* rhombohedral BTO, oxygen interstitial: DD-RSH-CAM ZPL of the conduction-band-to-defect transition (initial charge state +1) 3.67 eV, reorganization energy for electron capture by the q = +1 defect 1.33 eV, avg. phonon energy (e⁻ capture at q = +1) 115 meV, Huang–Rhys factor (lower bound) for electron capture in the +1 charge state 11.6, classical CC-diagram barrier to nonradiative electron trapping by a defect of charge +1 1.03 eV, PL peak position for radiative electron capture by the +1 charge state 2.34 eV
* V3LaO9 in P21/m, molybdenum dopant on a vanadium site, site 4f at 0.44 0.57 0.3: r2SCAN with HSE06 band edges zero-phonon transition energy for hole capture by the q = 0 defect 3.22 eV, Franck-Condon shift dFC for capture of a hole by a center of charge 0 0.59 eV, average phonon energy for hole capture in charge state 0 78 meV, S (Huang–Rhys, lower bound) for h⁺ capture at q = 0 7.6, classical hole capture barrier (q = 0) 2.91 eV, Eem (radiative h⁺ capture, initial charge 0) 2.62 eV
* CaAlO4B in Ccc2, boron-on-aluminum antisite defect: r2SCAN with HSE06 band edges ZPL of the conduction-band-to-defect transition (initial charge state +1) 5.19 eV, reorganization energy for electron capture by the q = +1 defect 1.40 eV, avg. phonon energy (e⁻ capture at q = +1) 95 meV, Huang–Rhys factor (lower bound) for electron capture in the +1 charge state 14.7, classical CC-diagram barrier to nonradiative electron trapping by a defect of charge +1 2.55 eV, PL peak position for radiative electron capture by the +1 charge state 3.78 eV
* SnSr2 in Pnma, indium dopant on a tin site: r2SCAN with HSE06 band edges zero-phonon transition energy for hole capture by the q = -1 defect 0.37 eV, Franck-Condon shift dFC for capture of a hole by a center of charge -1 0.11 eV, Eem (radiative h⁺ capture, initial charge -1) 0.26 eV, PL FWHM (300 K, hole capture, initial charge -1) 0.18 eV
* Ni2Sc2O7 in Fd-3m, F on O's site, site 48f at 0.34 0.12 0.12: r2SCAN with HSE06 band edges (remark: further charges may be stable) zero-phonon transition energy for hole capture by the q = 0 defect 1.63 eV, Franck-Condon shift dFC for capture of a hole by a center of charge 0 0.13 eV, Eem (radiative h⁺ capture, initial charge 0) 1.50 eV, PL FWHM (300 K, hole capture, initial charge 0) 0.20 eV
* LiNbO3-type magnesium titanate, lithium dopant on a magnesium site: r2SCAN with HSE06 band edges ZPL of the conduction-band-to-defect transition (initial charge state 0) 4.18 eV, reorganization energy for electron capture by the q = 0 defect 1.22 eV, avg. phonon energy (e⁻ capture at q = 0) 60 meV, Huang–Rhys factor (lower bound) for electron capture in the 0 charge state 20.4, classical CC-diagram barrier to nonradiative electron trapping by a defect of charge 0 1.80 eV, PL peak position for radiative electron capture by the 0 charge state 2.96 eV
* NbCsB2O6 in Pmn21, titanium dopant on a niobium site: r2SCAN with HSE06 band edges ZPL of the conduction-band-to-defect transition (initial charge state 0) 3.34 eV, reorganization energy for electron capture by the q = 0 defect 1.54 eV, avg. phonon energy (e⁻ capture at q = 0) 66 meV, Huang–Rhys factor (lower bound) for electron capture in the 0 charge state 23.4, classical CC-diagram barrier to nonradiative electron trapping by a defect of charge 0 0.53 eV, PL peak position for radiative electron capture by the 0 charge state 1.80 eV
* copper(I) tetrabromoaluminate (CuAlBr4) in P-42c, selenium dopant on a bromine site: r2SCAN+rVV10 with HSE06 band edges (remark: further charges may be stable) ZPL of the conduction-band-to-defect transition (initial charge state 0) 2.11 eV, reorganization energy for electron capture by the q = 0 defect 0.26 eV, avg. phonon energy (e⁻ capture at q = 0) 43 meV, Huang–Rhys factor (lower bound) for electron capture in the 0 charge state 6.0, classical CC-diagram barrier to nonradiative electron trapping by a defect of charge 0 3.33 eV, PL peak position for radiative electron capture by the 0 charge state 1.85 eV
* orpiment (As2S3) in P21/c, interstitial S: r2SCAN+rVV10 with HSE06 band edges ZPL of the conduction-band-to-defect transition (initial charge state +2) 2.03 eV, reorganization energy for electron capture by the q = +2 defect 0.95 eV, PL peak position for radiative electron capture by the +2 charge state 1.09 eV, emission bandwidth at 300 K for electron capture by a center of charge +2 0.53 eV
* ordered Mg0.75Hg0.25S in Pmn21, mercury-on-sulfur antisite defect, site 2a at 0 0.84 0.11: r2SCAN with HSE06 band edges (remark: further charges may be stable) zero-phonon transition energy for hole capture by the q = 0 defect 1.69 eV, Franck-Condon shift dFC for capture of a hole by a center of charge 0 0.77 eV, average phonon energy for hole capture in charge state 0 19 meV, classical hole capture barrier (q = 0) 0.27 eV, Eem (radiative h⁺ capture, initial charge 0) 0.92 eV, PL FWHM (300 K, hole capture, initial charge 0) 0.48 eV
* orthorhombic tin monoselenide in Pnma, selenium interstitial: r2SCAN+rVV10 with HSE06 band edges (remark: further charges may be stable) zero-phonon transition energy for hole capture by the q = -2 defect 0.67 eV, Franck-Condon shift dFC for capture of a hole by a center of charge -2 0.30 eV, average phonon energy for hole capture in charge state -2 14 meV, S (Huang–Rhys, lower bound) for h⁺ capture at q = -2 21.8, classical hole capture barrier (q = -2) 0.12 eV, Eem (radiative h⁺ capture, initial charge -2) 0.37 eV
* NiCuSbS3 in P212121, nickel-on-antimony antisite defect: r2SCAN with HSE06 band edges (remark: further charges may be stable) ZPL of the conduction-band-to-defect transition (initial charge state 0) 0.74 eV, reorganization energy for electron capture by the q = 0 defect 0.23 eV, avg. phonon energy (e⁻ capture at q = 0) 27 meV, Huang–Rhys factor (lower bound) for electron capture in the 0 charge state 8.2, classical CC-diagram barrier to nonradiative electron trapping by a defect of charge 0 0.30 eV, PL peak position for radiative electron capture by the 0 charge state 0.52 eV
* tilasite (CaMgAsO4F), nitrogen dopant on an oxygen site, site 8f at 0.11 0.22 0.62: r2SCAN with HSE06 band edges ZPL of the conduction-band-to-defect transition (initial charge state 0) 3.39 eV, reorganization energy for electron capture by the q = 0 defect 1.58 eV, avg. phonon energy (e⁻ capture at q = 0) 55 meV, Huang–Rhys factor (lower bound) for electron capture in the 0 charge state 28.7, classical CC-diagram barrier to nonradiative electron trapping by a defect of charge 0 0.52 eV, PL peak position for radiative electron capture by the 0 charge state 1.81 eV
* chalcopyrite Ga0.5Al0.5N, nitrogen interstitial: r2SCAN with HSE06 band edges (remark: further charges may be stable) zero-phonon transition energy for hole capture by the q = 0 defect 2.15 eV, Franck-Condon shift dFC for capture of a hole by a center of charge 0 1.13 eV, average phonon energy for hole capture in charge state 0 81 meV, S (Huang–Rhys, lower bound) for h⁺ capture at q = 0 14.1, classical hole capture barrier (q = 0) 0.23 eV, Eem (radiative h⁺ capture, initial charge 0) 1.02 eV
* WMoS4 in P-3m1, Yb on W's site: r2SCAN+rVV10 with HSE06 band edges (remark: further charges may be stable) zero-phonon transition energy for hole capture by the q = -2 defect 0.83 eV, Franck-Condon shift dFC for capture of a hole by a center of charge -2 0.02 eV, Eem (radiative h⁺ capture, initial charge -2) 0.81 eV, PL FWHM (300 K, hole capture, initial charge -2) 0.08 eV
* BaB2Se4 in Cc, nitrogen dopant on a selenium site, site 4a at 0.31 0.05 0.79: r2SCAN+rVV10 with HSE06 band edges (remark: further charges may be stable) ZPL of the conduction-band-to-defect transition (initial charge state 0) 1.98 eV, reorganization energy for electron capture by the q = 0 defect 0.61 eV, avg. phonon energy (e⁻ capture at q = 0) 57 meV, classical CC-diagram barrier to nonradiative electron trapping by a defect of charge 0 0.76 eV, PL peak position for radiative electron capture by the 0 charge state 1.36 eV, emission bandwidth at 300 K for electron capture by a center of charge 0 0.49 eV
* high-temperature yttrium borohydride, silicon dopant on a boron site: r2SCAN with HSE06 band edges zero-phonon transition energy for hole capture by the q = 0 defect 4.71 eV, Franck-Condon shift dFC for capture of a hole by a center of charge 0 1.83 eV, average phonon energy for hole capture in charge state 0 106 meV, S (Huang–Rhys, lower bound) for h⁺ capture at q = 0 17.3, classical hole capture barrier (q = 0) 1.13 eV, Eem (radiative h⁺ capture, initial charge 0) 2.88 eV
* hafnia (HfO2) in Pca21, iron dopant on a hafnium site: r2SCAN with HSE06 band edges zero-phonon transition energy for hole capture by the q = -2 defect 3.60 eV, Franck-Condon shift dFC for capture of a hole by a center of charge -2 0.87 eV, average phonon energy for hole capture in charge state -2 68 meV, S (Huang–Rhys, lower bound) for h⁺ capture at q = -2 12.8, Eem (radiative h⁺ capture, initial charge -2) 2.73 eV
* calcium metavanadate (CaV2O6) in C2/m, silicon dopant on a vanadium site: r2SCAN with HSE06 band edges (remark: further charges may be stable) ZPL of the conduction-band-to-defect transition (initial charge state 0) 2.32 eV, reorganization energy for electron capture by the q = 0 defect 1.12 eV, avg. phonon energy (e⁻ capture at q = 0) 65 meV, Huang–Rhys factor (lower bound) for electron capture in the 0 charge state 17.2, classical CC-diagram barrier to nonradiative electron trapping by a defect of charge 0 0.32 eV, PL peak position for radiative electron capture by the 0 charge state 1.20 eV
* SrBa2TeO6 in R-3, nitrogen dopant on an oxygen site: r2SCAN with HSE06 band edges (remark: further charges may be stable) ZPL of the conduction-band-to-defect transition (initial charge state 0) 2.83 eV, reorganization energy for electron capture by the q = 0 defect 1.18 eV, avg. phonon energy (e⁻ capture at q = 0) 49 meV, Huang–Rhys factor (lower bound) for electron capture in the 0 charge state 24.0, PL peak position for radiative electron capture by the 0 charge state 1.65 eV
* ZrO2 in P42/nmc, interstitial Mo: r2SCAN with HSE06 band edges (remark: further charges may be stable) ZPL of the conduction-band-to-defect transition (initial charge state +3) 3.06 eV, reorganization energy for electron capture by the q = +3 defect 0.75 eV, avg. phonon energy (e⁻ capture at q = +3) 61 meV, Huang–Rhys factor (lower bound) for electron capture in the +3 charge state 12.3, classical CC-diagram barrier to nonradiative electron trapping by a defect of charge +3 1.76 eV, PL peak position for radiative electron capture by the +3 charge state 2.30 eV
* SrThBr6 in Pmma, interstitial Sr: r2SCAN+rVV10 with HSE06 band edges (remark: further charges may be stable) zero-phonon transition energy for hole capture by the q = +1 defect 3.04 eV, Franck-Condon shift dFC for capture of a hole by a center of charge +1 0.58 eV, average phonon energy for hole capture in charge state +1 17 meV, S (Huang–Rhys, lower bound) for h⁺ capture at q = +1 33.7, classical hole capture barrier (q = +1) 2.57 eV, Eem (radiative h⁺ capture, initial charge +1) 2.45 eV
* ordered CdTe0.25Se0.75 in P-43m, selenium interstitial: HSE06 hybrid DFT ZPL of the conduction-band-to-defect transition (initial charge state +1) 1.21 eV, reorganization energy for electron capture by the q = +1 defect 0.34 eV, avg. phonon energy (e⁻ capture at q = +1) 23 meV, Huang–Rhys factor (lower bound) for electron capture in the +1 charge state 14.8, classical CC-diagram barrier to nonradiative electron trapping by a defect of charge +1 0.57 eV, PL peak position for radiative electron capture by the +1 charge state 0.87 eV
* AlCaSiO4F in C2/c, phosphorus dopant on a silicon site: r2SCAN with HSE06 band edges zero-phonon transition energy for hole capture by the q = 0 defect 6.03 eV, Franck-Condon shift dFC for capture of a hole by a center of charge 0 3.37 eV, average phonon energy for hole capture in charge state 0 66 meV, S (Huang–Rhys, lower bound) for h⁺ capture at q = 0 50.7, classical hole capture barrier (q = 0) 0.52 eV, Eem (radiative h⁺ capture, initial charge 0) 2.66 eV
* SnPF7 in P1, oxygen dopant on a fluorine site, site 1a at 0.03 0.95 0.43: r2SCAN+rVV10 with HSE06 band edges ZPL of the conduction-band-to-defect transition (initial charge state 0) 4.79 eV, reorganization energy for electron capture by the q = 0 defect 1.85 eV, avg. phonon energy (e⁻ capture at q = 0) 57 meV, classical CC-diagram barrier to nonradiative electron trapping by a defect of charge 0 1.18 eV, PL peak position for radiative electron capture by the 0 charge state 2.95 eV, emission bandwidth at 300 K for electron capture by a center of charge 0 0.85 eV
* lithium calcium germanate (Li2CaGeO4) in I-42m, antimony dopant on a germanium site: r2SCAN with HSE06 band edges zero-phonon transition energy for hole capture by the q = -1 defect 3.97 eV, Franck-Condon shift dFC for capture of a hole by a center of charge -1 1.91 eV, average phonon energy for hole capture in charge state -1 42 meV, S (Huang–Rhys, lower bound) for h⁺ capture at q = -1 45.9, classical hole capture barrier (q = -1) 0.56 eV, Eem (radiative h⁺ capture, initial charge -1) 2.06 eV
* Al2GeSe in I-42d, Se on Al's site: r2SCAN with HSE06 band edges (remark: further charges may be stable) ZPL of the conduction-band-to-defect transition (initial charge state 0) 0.96 eV, reorganization energy for electron capture by the q = 0 defect 0.18 eV, avg. phonon energy (e⁻ capture at q = 0) 29 meV, Huang–Rhys factor (lower bound) for electron capture in the 0 charge state 6.2, classical CC-diagram barrier to nonradiative electron trapping by a defect of charge 0 0.85 eV, PL peak position for radiative electron capture by the 0 charge state 0.78 eV
* ordered Hf0.5Ti0.5O2 in I41/a, niobium dopant on a hafnium site: r2SCAN with HSE06 band edges (remark: further charges may be stable) zero-phonon transition energy for hole capture by the q = 0 defect 3.46 eV, Franck-Condon shift dFC for capture of a hole by a center of charge 0 0.74 eV, average phonon energy for hole capture in charge state 0 79 meV, S (Huang–Rhys, lower bound) for h⁺ capture at q = 0 9.4, Eem (radiative h⁺ capture, initial charge 0) 2.72 eV
* SrAl2O4 in P63, Mg on Al's site, site 6c at 0.02 0.34 0.7: r2SCAN with HSE06 band edges ZPL of the conduction-band-to-defect transition (initial charge state 0) 4.06 eV, reorganization energy for electron capture by the q = 0 defect 1.44 eV, avg. phonon energy (e⁻ capture at q = 0) 60 meV, classical CC-diagram barrier to nonradiative electron trapping by a defect of charge 0 1.19 eV, PL peak position for radiative electron capture by the 0 charge state 2.62 eV, emission bandwidth at 300 K for electron capture by a center of charge 0 0.76 eV
* Bi12SnO20 in I23, Sn on Bi's site: r2SCAN with HSE06 band edges zero-phonon transition energy for hole capture by the q = -1 defect 1.83 eV, Franck-Condon shift dFC for capture of a hole by a center of charge -1 0.93 eV, average phonon energy for hole capture in charge state -1 39 meV, S (Huang–Rhys, lower bound) for h⁺ capture at q = -1 23.9, classical hole capture barrier (q = -1) 0.22 eV, Eem (radiative h⁺ capture, initial charge -1) 0.90 eV
* MgCu2SiTe4 in I-42m, silicon-on-magnesium antisite defect: r2SCAN+rVV10 with HSE06 band edges (remark: further charges may be stable) ZPL of the conduction-band-to-defect transition (initial charge state +1) 0.92 eV, reorganization energy for electron capture by the q = +1 defect 0.28 eV, avg. phonon energy (e⁻ capture at q = +1) 20 meV, Huang–Rhys factor (lower bound) for electron capture in the +1 charge state 14.6, classical CC-diagram barrier to nonradiative electron trapping by a defect of charge +1 0.35 eV, PL peak position for radiative electron capture by the +1 charge state 0.63 eV
* SiSeS in P21/c, F on Se's site: r2SCAN+rVV10 with HSE06 band edges ZPL of the conduction-band-to-defect transition (initial charge state +1) 2.12 eV, reorganization energy for electron capture by the q = +1 defect 1.58 eV, avg. phonon energy (e⁻ capture at q = +1) 14 meV, Huang–Rhys factor (lower bound) for electron capture in the +1 charge state 115.2, classical CC-diagram barrier to nonradiative electron trapping by a defect of charge +1 0.05 eV